DFT results

| Formula | Space group | Functional | Result |
|---|---|---|---|
| Ca2TaIr3 | P63/mmc | DFT (r2SCAN) | principal EFG component V_zz at the Ca site 2.42 ×10²¹ V/m²; asymmetry parameter η of the Ca EFG tensor 0.00; abs(C_Q) for Ca 2.39 MHz; highest ν_NQR(Ca) 0.512 MHz; principal EFG component V_zz at the Ta site -34.4 ×10²¹ V/m²; asymmetry parameter η of the Ta EFG tensor 0.00 |
| Zr3Ru5B2 | P4/mbm | DFT (r2SCAN) | principal EFG component V_zz at the B site 0.09 ×10²¹ V/m²; asymmetry parameter η of the B EFG tensor 0.61; abs(C_Q) for B 0.084 MHz; highest ν_NQR(B) 0.044 MHz |
| Sr2Cu6Ge2P3 | I4/mmm | DFT (r2SCAN) | principal EFG component V_zz at the Sr site 1.00 ×10²¹ V/m²; asymmetry parameter η of the Sr EFG tensor 0.00; abs(C_Q) for Sr 7.36 MHz; highest ν_NQR(Sr) 1.23 MHz; principal EFG component V_zz at the Ge site 11.1 ×10²¹ V/m²; asymmetry parameter η of the Ge EFG tensor 0.00 |
| Sn3As2S6 | P-3 | r2SCAN+rVV10 | principal EFG component V_zz at the As site -17.7 ×10²¹ V/m²; asymmetry parameter η of the As EFG tensor 0.00; abs(C_Q) for As 133 MHz; highest ν_NQR(As) 66.6 MHz; principal EFG component V_zz at the S site 12.9 ×10²¹ V/m²; asymmetry parameter η of the S EFG tensor 0.65 |
| Pt3Sb | I4/mmm | DFT (r2SCAN) | principal EFG component V_zz at the Sb site 4.39 ×10²¹ V/m²; asymmetry parameter η of the Sb EFG tensor 0.00; abs(C_Q) for Sb 57.7 MHz; highest ν_NQR(Sb) 17.3 MHz |
| Hg3Ga2I2 | P2/m | r2SCAN+rVV10 | principal EFG component V_zz at the Ga site -12.6 ×10²¹ V/m²; asymmetry parameter η of the Ga EFG tensor 0.36; abs(C_Q) for Ga 52.0 MHz; highest ν_NQR(Ga) 26.5 MHz; principal EFG component V_zz at the I site -27.8 ×10²¹ V/m²; asymmetry parameter η of the I EFG tensor 0.19 |
| Sr4SbSe2 | Cmcm | r2SCAN+rVV10 | principal EFG component V_zz at the Sb site -14.0 ×10²¹ V/m²; asymmetry parameter η of the Sb EFG tensor 0.78; abs(C_Q) for Sb 184 MHz; highest ν_NQR(Sb) 50.4 MHz; principal EFG component V_zz at the Se site 1.89 ×10²¹ V/m²; asymmetry parameter η of the Se EFG tensor 0.15 |
| Sr2Zn4Ga | P21/m | DFT (r2SCAN) | principal EFG component V_zz at the Ga site -3.17 ×10²¹ V/m²; asymmetry parameter η of the Ga EFG tensor 0.41; abs(C_Q) for Ga 13.1 MHz; highest ν_NQR(Ga) 6.74 MHz |